When Mg7InV8O16 [P-1] is calculated with HSE06 hybrid DFT, the unit cell volume is 318.4 Å³, the number of atoms in the cell is 32 and the volume per atom is 9.950 Å³.
We ran r2SCAN meta-GGA on barium borophosphate [P3221] and found that its cell volume V (24 atoms) is 307.6 Å³.
When Zr2Ni2In [P4/mbm] is calculated with DFT (PBE), the unit cell volume (10 atoms) is 174.3 Å³.
When Ta4NbN5 [P-6m2] is calculated with PET-OMat-S (machine-learned potential), the cell volume V is 109.8 Å³ and the number of formula units Z is 1.
When tin triphosphide [Pmm2] is calculated with PBEsol+D3(BJ), the unit-cell volume (Z = 1) is 71.68 Å³.
When PbIn2SnO6 [R-3] is calculated with PET-MAD-S 1.6 (machine-learned potential), the unit-cell volume (hexagonal axes, Z = 3) is 475.6 Å³.
We ran r2SCAN+rVV10 on CsCuTe4 [Pnnm] and found that its cell volume (24 atoms) is 866.9 Å³.
When V2MoCrN4 [P-6m2] is calculated with HSE06 hybrid DFT, the unit cell volume is 68.76 Å³ and the number of formula units Z is 1.
We ran DFT (PBE) on Li2InSn [F-43m] and found that its conventional cell volume is 357.4 Å³ and its number of atoms in the cell is 16.
When RuSn2 [Fm-3m] is calculated with HSE12s, the volume of the conventional unit cell (Z = 4) is 248.3 Å³.
When anatase titanium dioxide [I41/amd] is calculated with r2SCAN+U, the unit cell volume is 137.6 Å³, the number of formula units Z is 4 and the volume per atom is 11.47 Å³.
When rhombohedral antimony is calculated with DFT-LDA, the unit cell volume (hexagonal axes, 6 atoms) is 178.2 Å³ and the volume per atom is 29.70 Å³.
When TlCuP2S6 [R3] is calculated with r2SCAN+rVV10, the unit-cell volume (hexagonal axes, Z = 3) is 642.6 Å³.
We ran DFT (PBEsol) on CaAgF4 [I41/a] and found that its unit cell volume (24 atoms) is 328.1 Å³.
When CaSrMgMoO6 [F-43m] is calculated with MS0, the unit cell volume is 483.9 Å³ and the number of formula units Z is 4.
We ran rev-vdW-DF2 on GeHf4S7Se3 [P3m1] and found that its volume of the conventional unit cell is 335.4 Å³ and its number of atoms in the cell is 15.